Calculated properties

r²SCAN shifted to the HSE06 gap gives tetragonal Ba$_2$Hf$_2$O$_7$Sr (#139) an absorption threshold for vertical transitions at α = 1 μm⁻¹ of 5.37 eV, a computed excess of the optical onset over the energy gap of 0.21 eV, an absorption threshold for vertical transitions at α = 10 μm⁻¹ of 6.10 eV, a 589 nm absorption coefficient due to k-conserving transitions of 0.00 per μm and an ideal solar conversion efficiency of a 0.5 micron thick PV cell without phonon-assisted absorption of 0.0 %.
r²SCAN+rVV10 shifted to the HSE06 gap predicts that monoclinic C$_4$H$_4$O$_4$ (#14) has an absorption threshold for vertical transitions at α = 1 μm⁻¹ of 4.68 eV, a computed excess of the optical onset over the energy gap of 0.23 eV, an absorption threshold for vertical transitions at α = 10 μm⁻¹ of 4.78 eV, a 589 nm absorption coefficient due to k-conserving transitions of 0.00 per μm and an ideal solar conversion efficiency of a 0.5 micron thick PV cell without phonon-assisted absorption of 0.0 %.
r²SCAN+rVV10 shifted to the HSE06 gap gives monoclinic Ca$_2$Cl$_8$NaSb (#10) an absorption threshold for vertical transitions at α = 1 μm⁻¹ of 3.86 eV, a computed excess of the optical onset over the energy gap of 0.00 eV, an absorption threshold for vertical transitions at α = 10 μm⁻¹ of 4.07 eV, a 589 nm absorption coefficient due to k-conserving transitions of 0.00 per μm and an ideal solar conversion efficiency of a 0.5 micron thick PV cell without phonon-assisted absorption of 0.1 %.
r²SCAN+rVV10 shifted to the HSE06 gap predicts that trigonal At$_2$Sr$_2$Te (#164) has an absorption threshold for vertical transitions at α = 1 μm⁻¹ of 3.78 eV, a computed excess of the optical onset over the energy gap of 0.51 eV, an absorption threshold for vertical transitions at α = 10 μm⁻¹ of 3.85 eV, a 589 nm absorption coefficient due to k-conserving transitions of 0.00 per μm and an ideal solar conversion efficiency of a 0.5 micron thick PV cell without phonon-assisted absorption of 0.3 %.
r²SCAN+rVV10 shifted to the HSE06 gap gives rhombohedral Ba$_2$OS (#166) an absorption threshold for vertical transitions at α = 1 μm⁻¹ of 3.19 eV, a computed excess of the optical onset over the energy gap of 0.15 eV, an absorption threshold for vertical transitions at α = 10 μm⁻¹ of 3.65 eV, a 589 nm absorption coefficient due to k-conserving transitions of 0.00 per μm and an ideal solar conversion efficiency of a 0.5 micron thick PV cell without phonon-assisted absorption of 2.7 %.
r²SCAN shifted to the HSE06 gap predicts that BaZrNb2O8 (P-3m1) has an absorption threshold for vertical transitions at α = 1 μm⁻¹ of 5.81 eV, a computed excess of the optical onset over the energy gap of 0.19 eV, an absorption threshold for vertical transitions at α = 10 μm⁻¹ of 6.05 eV, a 589 nm absorption coefficient due to k-conserving transitions of 0.00 per μm and an ideal solar conversion efficiency of a 0.5 micron thick PV cell without phonon-assisted absorption of 0.0 %.
r²SCAN+rVV10 shifted to the HSE06 gap gives monoclinic Cl$_8$Hg$_3$Rb$_2$ (#12) an absorption threshold for vertical transitions at α = 1 μm⁻¹ of 4.33 eV, a computed excess of the optical onset over the energy gap of 0.18 eV, an absorption threshold for vertical transitions at α = 10 μm⁻¹ of 4.67 eV, a 589 nm absorption coefficient due to k-conserving transitions of 0.00 per μm and an ideal solar conversion efficiency of a 0.5 micron thick PV cell without phonon-assisted absorption of 0.0 %.
r²SCAN+rVV10 shifted to the HSE06 gap predicts that Li2AgScBr6 (R3) has an absorption threshold for vertical transitions at α = 1 μm⁻¹ of 3.98 eV, a computed excess of the optical onset over the energy gap of 0.14 eV, an absorption threshold for vertical transitions at α = 10 μm⁻¹ of 4.05 eV, a 589 nm absorption coefficient due to k-conserving transitions of 0.00 per μm and an ideal solar conversion efficiency of a 0.5 micron thick PV cell without phonon-assisted absorption of 0.0 %.
r²SCAN shifted to the HSE06 gap gives monoclinic CsLaO$_6$Se$_2$ (#15) an absorption threshold for vertical transitions at α = 1 μm⁻¹ of 5.60 eV, a computed excess of the optical onset over the energy gap of 0.11 eV, an absorption threshold for vertical transitions at α = 10 μm⁻¹ of 5.67 eV, a 589 nm absorption coefficient due to k-conserving transitions of 0.00 per μm and an ideal solar conversion efficiency of a 0.5 micron thick PV cell without phonon-assisted absorption of 0.0 %.
r²SCAN shifted to the HSE06 gap + spin-orbit coupling predicts that BiOF (R-3m) has an absorption threshold for vertical transitions at α = 1 μm⁻¹ of 4.27 eV, a computed excess of the optical onset over the energy gap of 0.37 eV, an absorption threshold for vertical transitions at α = 10 μm⁻¹ of 4.72 eV, a 589 nm absorption coefficient due to k-conserving transitions of 0.00 per μm and an ideal solar conversion efficiency of a 0.5 micron thick PV cell without phonon-assisted absorption of 0.0 %.
r²SCAN+rVV10 shifted to the HSE06 gap gives C4H8AgN3S (P21/m) an absorption threshold for vertical transitions at α = 1 μm⁻¹ of 4.77 eV, a computed excess of the optical onset over the energy gap of 0.04 eV, an absorption threshold for vertical transitions at α = 10 μm⁻¹ of 4.81 eV, a 589 nm absorption coefficient due to k-conserving transitions of 0.00 per μm and an ideal solar conversion efficiency of a 0.5 micron thick PV cell without phonon-assisted absorption of 0.0 %.
r²SCAN+rVV10 shifted to the HSE06 gap gives triclinic C$_{15}$H$_{11}$AgCl$_3$N$_5$O$_3$ (#2) an absorption threshold for vertical transitions at α = 1 μm⁻¹ of 2.96 eV, a computed excess of the optical onset over the energy gap of 0.03 eV, a 589 nm absorption coefficient due to k-conserving transitions of 0.00 per μm and an ideal solar conversion efficiency of a 0.5 micron thick PV cell without phonon-assisted absorption of 3.6 %.
r²SCAN+U shifted to the HSE06 gap gives TlSrMoF6 (P-31c) an absorption threshold for vertical transitions at α = 1 μm⁻¹ of 4.25 eV, a computed excess of the optical onset over the energy gap of 0.26 eV, an absorption threshold for vertical transitions at α = 10 μm⁻¹ of 5.98 eV, a 589 nm absorption coefficient due to k-conserving transitions of 0.00 per μm and an ideal solar conversion efficiency of a 0.5 micron thick PV cell without phonon-assisted absorption of 0.0 %.
r²SCAN+rVV10 shifted to the HSE06 gap predicts that orthorhombic Cl$_2$Na$_5$S$_4$Ta (#38) has an absorption threshold for vertical transitions at α = 1 μm⁻¹ of 3.67 eV, a computed excess of the optical onset over the energy gap of 0.03 eV, an absorption threshold for vertical transitions at α = 10 μm⁻¹ of 4.07 eV, a 589 nm absorption coefficient due to k-conserving transitions of 0.00 per μm and an ideal solar conversion efficiency of a 0.5 micron thick PV cell without phonon-assisted absorption of 0.6 %.
r²SCAN shifted to the HSE06 gap gives LiY2NbO6 (P21/c) an absorption threshold for vertical transitions at α = 1 μm⁻¹ of 5.40 eV, a computed excess of the optical onset over the energy gap of 0.25 eV, an absorption threshold for vertical transitions at α = 10 μm⁻¹ of 5.52 eV, a 589 nm absorption coefficient due to k-conserving transitions of 0.00 per μm and an ideal solar conversion efficiency of a 0.5 micron thick PV cell without phonon-assisted absorption of 0.0 %.
r²SCAN shifted to the HSE06 gap gives CeHg2F8 (I-42m) an absorption threshold for vertical transitions at α = 1 μm⁻¹ of 3.73 eV, a computed excess of the optical onset over the energy gap of 0.05 eV, an absorption threshold for vertical transitions at α = 10 μm⁻¹ of 3.92 eV, a 589 nm absorption coefficient due to k-conserving transitions of 0.00 per μm and an ideal solar conversion efficiency of a 0.5 micron thick PV cell without phonon-assisted absorption of 0.5 %.
r²SCAN shifted to the HSE06 gap predicts that Th(SeO3)(SeO4) (P21/c) has an absorption threshold for vertical transitions at α = 1 μm⁻¹ of 6.04 eV, a computed excess of the optical onset over the energy gap of 0.07 eV, an absorption threshold for vertical transitions at α = 10 μm⁻¹ of 6.39 eV, a 589 nm absorption coefficient due to k-conserving transitions of 0.00 per μm and an ideal solar conversion efficiency of a 0.5 micron thick PV cell without phonon-assisted absorption of 0.0 %.
r²SCAN shifted to the HSE06 gap predicts that orthorhombic silicon dioxide (#63) has an absorption threshold for vertical transitions at α = 1 μm⁻¹ of 9.12 eV, a computed excess of the optical onset over the energy gap of 1.88 eV, an absorption threshold for vertical transitions at α = 10 μm⁻¹ of 9.54 eV, a 589 nm absorption coefficient due to k-conserving transitions of 0.00 per μm and an ideal solar conversion efficiency of a 0.5 micron thick PV cell without phonon-assisted absorption of 0.0 %.
r²SCAN shifted to the HSE06 gap gives rhombohedral F$_6$ITl (#166) an absorption threshold for vertical transitions at α = 1 μm⁻¹ of 4.82 eV, a computed excess of the optical onset over the energy gap of 0.39 eV, an absorption threshold for vertical transitions at α = 10 μm⁻¹ of 4.83 eV, a 589 nm absorption coefficient due to k-conserving transitions of 0.00 per μm and an ideal solar conversion efficiency of a 0.5 micron thick PV cell without phonon-assisted absorption of 0.0 %.
r²SCAN shifted to the HSE06 gap predicts that trigonal O$_6$PtSrW (#149) has an absorption threshold for vertical transitions at α = 1 μm⁻¹ of 3.51 eV, a computed excess of the optical onset over the energy gap of 0.09 eV, an absorption threshold for vertical transitions at α = 10 μm⁻¹ of 3.74 eV, a 589 nm absorption coefficient due to k-conserving transitions of 0.00 per μm and an ideal solar conversion efficiency of a 0.5 micron thick PV cell without phonon-assisted absorption of 1.2 %.
r²SCAN+U shifted to the HSE06 gap gives orthorhombic F$_3$ORbV (#55) an absorption threshold for vertical transitions at α = 1 μm⁻¹ of 4.40 eV, a computed excess of the optical onset over the energy gap of 0.00 eV, an absorption threshold for vertical transitions at α = 10 μm⁻¹ of 5.77 eV, a 589 nm absorption coefficient due to k-conserving transitions of 0.00 per μm and an ideal solar conversion efficiency of a 0.5 micron thick PV cell without phonon-assisted absorption of 0.0 %.
r²SCAN shifted to the HSE06 gap predicts that trigonal Ca$_2$N$_2$Sr (#164) has an absorption threshold for vertical transitions at α = 1 μm⁻¹ of 2.97 eV, a computed excess of the optical onset over the energy gap of 0.36 eV, an absorption threshold for vertical transitions at α = 10 μm⁻¹ of 3.51 eV, a 589 nm absorption coefficient due to k-conserving transitions of 0.00 per μm and an ideal solar conversion efficiency of a 0.5 micron thick PV cell without phonon-assisted absorption of 4.1 %.
r²SCAN shifted to the HSE06 gap gives hexagonal O$_3$PdRa (#194) an absorption threshold for vertical transitions at α = 1 μm⁻¹ of 3.78 eV, a computed excess of the optical onset over the energy gap of 0.73 eV, an absorption threshold for vertical transitions at α = 10 μm⁻¹ of 3.99 eV, a 589 nm absorption coefficient due to k-conserving transitions of 0.00 per μm and an ideal solar conversion efficiency of a 0.5 micron thick PV cell without phonon-assisted absorption of 0.6 %.
r²SCAN+U shifted to the HSE06 gap gives monoclinic O$_6$Sr$_2$UV (#14) an absorption threshold for vertical transitions at α = 1 μm⁻¹ of 3.12 eV, a computed excess of the optical onset over the energy gap of 0.13 eV, an absorption threshold for vertical transitions at α = 10 μm⁻¹ of 4.06 eV, a 589 nm absorption coefficient due to k-conserving transitions of 0.00 per μm and an ideal solar conversion efficiency of a 0.5 micron thick PV cell without phonon-assisted absorption of 1.8 %.